DFT results

According to HSE, a Be–Zr defect pair (BeAl–ZrAl) in wurtzite AlN has a binding energy (positive if they attract) (Be_Al(0) + Zr_Al(+1) → Be_Al–Zr_Al(+1)) of 0.20 eV, a binding energy (positive if they attract) (Be_Al(-1) + Zr_Al(+1) → Be_Al–Zr_Al(0)) of 0.76 eV and a binding energy (positive if they attract) (Be_Al(-1) + Zr_Al(0) → Be_Al–Zr_Al(-1)) of 0.34 eV.

According to r²SCAN with HSE06 band edges, a vacancy on the O sublattice (VO) in Ba2InO3F in P4/nmm (Wyckoff position 4f (0.75, 0.25, 0.26)) (remark: further charges may be stable) has an emission width at 300 K (hole capture at charge +1) of 0.60 eV.

At the r²SCAN+rVV10 level, InSbSe in Cm shows a computed layer band gap of 1.47 eV and a computed layer least direct gap of 1.50 eV.

According to r²SCAN, scandium titanium antimonide (Sc3TiSb4) in Cmmm has a states at the Fermi level per eV per atom of its element (Sc 3d) of 0.19, a states at the Fermi level per eV per atom of its element (Ti 3d) of 1.23, a states at the Fermi level per eV per atom of its element (Sb 5s) of 0.002 and a states at the Fermi level per eV per atom of its element (Sb 5p) of 0.063.

At the r²SCAN with spin–orbit coupling level, n-type carriers in Al2SnO(BO3)2 in R32 shows a highest power factor over relaxation time (300 K) of 16 ×10¹⁰ W/(m K² s), a highest power factor over relaxation time (600 K) of 25 ×10¹⁰ W/(m K² s) and a highest power factor over relaxation time (900 K) of 26 ×10¹⁰ W/(m K² s).

At the r²SCAN level, ScPS4 in P2_1/c shows a volume of 26.3 Å³ per atom.

At the r²SCAN+rVV10 level, C12H14Cl4CuF2N2 in P21/c shows an electrons per atom (filled shells, C 2p) of 2.8, a band centre from the valence band top (filled shells, C 2p) of -5.46 eV, an electrons per atom (filled shells, Cl 3p) of 5.6, a band centre from the valence band top (filled shells, Cl 3p) of -2.24 eV, an electrons per atom (filled shells, F 2p) of 5.3 and a band centre from the valence band top (filled shells, F 2p) of -6.44 eV.

At the r²SCAN level, RbNb3O6(TeO3)2 in Pbcm shows an electron mass (along c) of 0.55 m_e, an electron mass (along b) of 5.8 m_e and an electron mass (along a) of 10 m_e.

According to r²SCAN, magnesium zinc tungsten nitride (MgZn2WN4) in I-42m has a cohesive energy with spin-orbit coupling of 4.55 eV/atom.

According to r²SCAN, FePd3 in Imm2 has a resistivity times mean free path along worst axis of 18.1 ×10⁻¹⁶ Ω m² and a spin polarisation of current of 49 %.

According to AM05, Mo4Cr3WMn4Al4 in P-43m has a magnetic moment of 0.49 μB per atom.

At the r²SCAN+rVV10 level, Zr2InBi2 intermetallic in P4/mbm shows a field gradient Vzz (Zr) of -4.31 ×10²¹ V/m², a field gradient's asymmetry (Zr) of 0.50, a quadrupole coupling size (Zr) of 18.3 MHz, a highest NQR line (Zr) of 5.27 MHz, a field gradient Vzz (In) of 34.8 ×10²¹ V/m² and a field gradient's asymmetry (In) of 0.00.

According to HSE, LiTaPtZn intermetallic in F-43m has a density of 12.89 g/cm³, a mean distance to the nearest neighbour of 2.657 Å, a lattice constant a of 6.136 Å and a mean distance from the Ta site to its 8 nearest neighbours of 2.657 Å.

At the PET-OMat-S (machine-learned potential) level, hafnium tantalum silicide (HfTaSi) in Ima2 shows a formation energy of -0.62 eV per atom.

According to HSE06 with spin–orbit coupling, n-type carriers in α-SrAl2O4 has a Seebeck coefficient at 600 K (doping 1e+18 per cm³) of -474 μV/K, a Seebeck coefficient at 600 K (doping 1e+19 per cm³) of -279 μV/K and a Seebeck coefficient at 600 K (doping 1e+20 per cm³) of -110 μV/K.

At the r²SCAN+rVV10 level, a Ru2B3(10-12) [P6_3/mmc]/NbRu(101) [P4/mmm] junction shows a work of separation of 5.49 J/m², a shortest distance across of 2.21 Å and a contact potential of 0.60 eV.

According to r²SCAN, ZrTiAsP in P-6m2 has a mean interband ε2 from 800 to 2500 nm of 35.

At the r²SCAN level, magnesium tin bromide (MgSnBr6) in P312 shows a bulk modulus of 31 GPa.

At the r²SCAN level, Ba6Sc2W3O18 in R-3m (at 600 K) shows a lattice thermal conductivity (a) of 2.1 W/(m K), a lattice thermal conductivity (b) of 2.1 W/(m K) and a lattice thermal conductivity (c) of 1.7 W/(m K).

According to r²SCAN, MnPd4Al5 intermetallic in P4/mmm has a log moment slope with log volume of 1.24 and a hydrostatic bulk modulus of 146 GPa.

According to GGA-PBEsol, a (001)-oriented surface of Ta2Mn intermetallic in I4/mmm (d_slab = 19.3 Å) has a surface energy of 3.36 J/m².

According to r²SCAN-L, B4N3P in P3m1 has a volume of 7.3 Å³ per atom.

At the MACE-MPA-0 (machine-learned potential) level, Nb11Ru in Immm shows a formation energy of -0.09 eV per atom.

According to HSEsol, Hf2TiO6 in C2/c has a formation energy of -3.54 eV per atom.

According to r²SCAN, CsGa3 intermetallic in I-4m2 (absolute temperature 300 K) has a lattice thermal conductivity (a) of 1.5 W/(m K), a lattice thermal conductivity (b) of 1.5 W/(m K) and a lattice thermal conductivity (c) of 1.6 W/(m K).

According to GGA-PBEsol, beryllium calcium oxide (BeCaO2) in I-42d has a median energy of the optical transitions of 9.231 eV.

According to r²SCAN, calcium ruthenium antimonide (CaRuSb2) in P4/nmm has an absorption of a small sphere in water (400 to 700 nm) of 21 μm²/μm³ and an absorption of a small sphere in water (700 to 1350 nm) of 4.8 μm²/μm³.

According to r²SCAN, LaGaAl2 in Cmcm has an electrons per atom (filled shells, Ga 4p) of 2.1, a band centre from the Fermi level (filled shells, Ga 4p) of -2.88 eV, an electrons per atom (filled shells, Al 3p) of 2.0 and a band centre from the Fermi level (filled shells, Al 3p) of -3.07 eV.

According to r²SCAN, La7Pd2Zn intermetallic in P4/mbm has a mean Bader basin volume (La) of 30.4 Å³, a mean Bader basin volume (Pd) of 31.4 Å³ and a mean Bader basin volume (Zn) of 32.3 Å³.

At the r²SCAN+U+rVV10 level, francium vanadium bromide (Fr2VBr6) in I4/mmm shows a hole mass (in the ab plane) of 2.5 m_e and a hole mass (along c) of 1.5 m_e.

According to r²SCAN, vanadium manganese cobalt silicide (VMn4Co10Si5) in R-3m has a field gradient Vzz (V) of -0.25 ×10²¹ V/m², a field gradient's asymmetry (V) of 0.00, a quadrupole coupling size (V) of 0.314 MHz and a highest NQR line (V) of 0.067 MHz.

According to r²SCAN, Ti2MnIr intermetallic in P4/mmm has a states at Fermi level with spin-orbit coupling of 0.20 per eV per atom and a cohesive energy with spin-orbit coupling of 5.37 eV/atom.